We ran r2SCAN on Sr₂Ga₂Al₂TeS₇ (Cm, monoclinic) (uniaxial strain ε = +2.4% along [100]) and found that its lowest optical-branch frequency at the BZ center (negative for an imaginary mode) is 46.62 cm⁻¹, its orientationally averaged electronic relative permittivity εr,∞ is 4.685 and its n_avg (long-wavelength limit, mean over directions) is 2.164.

When Pd₈Zn₂As (Immm, orthorhombic) is calculated with PBEsol, the lowest optical-branch frequency at the BZ center (negative for an imaginary mode) is 15.83 cm⁻¹.

When SnZrCl₆ (R3̄, rhombohedral) (uniaxial strain ε = +1.6% along [0001]) is calculated with PBEsol, the lowest optical-branch frequency at the BZ center (negative for an imaginary mode) is 49.62 cm⁻¹.

When HZnOF (Pnma, orthorhombic) (shear strain of +3% between the [100] and [010] directions) is calculated with PBEsol, the lowest optical-branch frequency at the BZ center (negative for an imaginary mode) is 63.09 cm⁻¹.

We ran r2SCAN on MnCo₂Sn₃ (Cmmm, orthorhombic) (ε_biax = +2% in the (100) plane) (remark: doubtful: the cells may be in different spin or electronic states, so their differences needn't come from the stated change) and found that its lowest optical-branch frequency at the BZ center (negative for an imaginary mode) is 87.49 cm⁻¹.

When V₄InGeN₂ (P6̄m2, hexagonal) is calculated with PBEsol, the lowest optical-branch frequency at the BZ center (negative for an imaginary mode) is 77.62 cm⁻¹, the phonon-limited basal-plane resistivity at 300 K is 31.91 μΩ-cm, the c-axis electron-phonon resistivity at 300 K is 189.2 μΩ-cm, the electron-phonon coupling constant λ is 0.653 and the electronic MFP λe (T = 300 K) is 2.538 nm.

When Li₄GaBr₅ (I4/m, tetragonal) is calculated with PBEsol, the lowest optical-branch frequency at the BZ center (negative for an imaginary mode) is 18.24 cm⁻¹, the orientationally averaged electronic relative permittivity εr,∞ is 4.433, the n_avg (long-wavelength limit, mean over directions) is 2.106 and the birefringence Δn (ne − no) is 0.225.

We ran HSE06 on NiAgIn₄ (P4/mmm, tetragonal) and found that its lowest optical-branch frequency at the BZ center (negative for an imaginary mode) is 70.57 cm⁻¹.

When Y₄Te₃S₄ (C2/m, monoclinic) is calculated with LDA, the lowest optical-branch frequency at the BZ center (negative for an imaginary mode) is -36.07 cm⁻¹.

When V₂SiMoC₄ (P3m1, trigonal) (ε_biax = -1% in the (0001) plane) is calculated with PBEsol, the lowest optical-branch frequency at the BZ center (negative for an imaginary mode) is 71.19 cm⁻¹.

When TaRhNi₂ (I4̄m2, tetragonal) is calculated with PBEsol, the lowest optical-branch frequency at the BZ center (negative for an imaginary mode) is 159.5 cm⁻¹, the phonon-limited basal-plane resistivity at 300 K is 19.27 μΩ-cm, the c-axis electron-phonon resistivity at 300 K is 20.25 μΩ-cm and the electronic MFP λe (T = 300 K) is 6.562 nm.

When Na₂YSbS₄ (P2/m, monoclinic) is calculated with r2SCAN, the lowest optical-branch frequency at the BZ center (negative for an imaginary mode) is -34.09 cm⁻¹, the orientationally averaged electronic relative permittivity εr,∞ is 6.451 and the n_avg (long-wavelength limit, mean over directions) is 2.540.

When Mn2CoGe (F-43m) (+0.75% uniaxial strain along [001]) is calculated with CHGNet 0.3.0 (machine-learned potential), the lowest optical-branch frequency at the BZ center (negative for an imaginary mode) is -36.61 cm⁻¹.

We ran MACE-MPA-0 (machine-learned potential) on Co₂Ag₂Cu (R3m, rhombohedral) and found that its lowest optical-branch frequency at the BZ center (negative for an imaginary mode) is 50.40 cm⁻¹.

We ran PBEsol on LaCuGe₃ (I4mm, tetragonal) and found that its lowest optical-branch frequency at the BZ center (negative for an imaginary mode) is 81.96 cm⁻¹, its phonon-limited basal-plane resistivity at 300 K is 13.80 μΩ-cm, its c-axis electron-phonon resistivity at 300 K is 71.84 μΩ-cm, its electron-phonon coupling constant λ is 0.505 and its electronic MFP λe (T = 300 K) is 7.365 nm.

When FePt₂Hg (P4/mmm, tetragonal) is calculated with PET-OMat-S (machine-learned potential), the lowest optical-branch frequency at the BZ center (negative for an imaginary mode) is 53.73 cm⁻¹.

When HfRuRhGa (F4̄3m, cubic) is calculated with HSE06, the lowest optical-branch frequency at the BZ center (negative for an imaginary mode) is 178.1 cm⁻¹.

When ThNF (R3̄m, rhombohedral) (ε_biax = +2.25% in the (0001) plane) is calculated with optPBE-vdW, the lowest optical-branch frequency at the BZ center (negative for an imaginary mode) is 93.22 cm⁻¹.

When SrCuH3 (Cmc21) is calculated with PET-OMAD-S (machine-learned potential), the lowest optical-branch frequency at the BZ center (negative for an imaginary mode) is 101.5 cm⁻¹.

When VAu (P4/nmm, tetragonal) (at p = 4 GPa) is calculated with r2SCAN, the lowest optical-branch frequency at the BZ center (negative for an imaginary mode) is 108.9 cm⁻¹.

When AgAlS₂ (P3m1, trigonal) (ε_biax = -1.5% in the (0001) plane) is calculated with PBEsol, the lowest optical-branch frequency at the BZ center (negative for an imaginary mode) is 46.04 cm⁻¹, the orientationally averaged electronic relative permittivity εr,∞ is 8.139, the n_avg (long-wavelength limit, mean over directions) is 2.853 and the birefringence Δn (ne − no) is 0.212. As measured, unstrained AgAlS2 (chalcopyrite, I-42d) has a refractive index of 2.3.

We ran PET-OMAD-S (machine-learned potential) on HgZnSn₂As₄ (I4̄, tetragonal) and found that its lowest optical-branch frequency at the BZ center (negative for an imaginary mode) is 34.86 cm⁻¹.

We ran PET-MAD-S 1.6 (machine-learned potential) on AlB₃P₂Sb₂ (Cmm2, orthorhombic) (at p = 6 GPa) and found that its lowest optical-branch frequency at the BZ center (negative for an imaginary mode) is 91.76 cm⁻¹.

We ran r2SCAN on Si₃Ge₃N₈ (R3̄m, rhombohedral) and found that its lowest optical-branch frequency at the BZ center (negative for an imaginary mode) is 228.3 cm⁻¹.